Computed values

compound  symmetry  functional  field gradient Vzz (S) [×10²¹ V/m²]  field gradient's asymmetry (S)  quadrupole coupling size (S) [MHz]  highest NQR line (S) [MHz]
NaPuSeS  R3m, no. 160  r²SCAN  0.46  0.70  0.764  0.412